DFT results

## InAg2Sr (F-43m, No. 216)
GGA-PBEsol results
unit cell volume (Z = 4): 369.1 Å³
volume per atom: 23.07 Å³

## Cd2STe (P3m1, No. 156)
GGA-PBEsol results
unit cell volume (4 atoms): 117.5 Å³

## BeCoB (P21/m, No. 11)
r²SCAN results
unit cell volume (Z = 4): 91.92 Å³
volume per atom: 7.660 Å³

## CsNb3Ge5 (P6/mmm)
r²SCAN+rVV10 results
unit cell volume (9 atoms): 190.3 Å³

## CoY2Ge2O8 (P1, No. 1)
PBE+U results
unit cell volume: 316.4 Å³
number of formula units Z: 2

## In2YKI3Cl3 (P1, No. 1)
r²SCANh results
unit cell volume: 384.9 Å³
number of formula units Z: 1

## Al2TeSe4 (I4/m, No. 87)
r²SCAN results
unit cell volume (14 atoms): 377.1 Å³
volume per atom: 26.94 Å³

## Zn3Au4Cr (R-3m, No. 166)
r²SCAN results
unit cell volume (hexagonal axes, 24 atoms): 381.4 Å³